DFT results

TiF (titanium monofluoride) (P3m1) was studied in r2SCAN+U+rVV10, where its DOS(E_F) equals 0.14 per eV per atom.

Within r2SCAN, Y4Rh2IrCu (P4/mmm) is found to have a DOS(E_F) of 0.52 per eV per atom.

Sc3Ni8Sb (R3m) was studied in r2SCAN, where its DOS(E_F) equals 0.76 per eV per atom.

Within r2SCAN, LaMg2Cu2 (C2/m) is found to have a DOS(E_F) of 0.49 per eV per atom.

Within r2SCAN, Ca2Ni3Ge2 (Pmma) is found to have a DOS(E_F) of 0.56 per eV per atom.

Within r2SCAN, Pt4Cu4Au5 (I4/m) is found to have a DOS(E_F) of 0.38 per eV per atom.

Ca2IrGa7 (P-4m2) was studied in r2SCAN, where its DOS(E_F) equals 0.35 per eV per atom.

Within r2SCAN, CaCo2Ga9 (P6/mmm) is found to have a DOS(E_F) of 0.15 per eV per atom.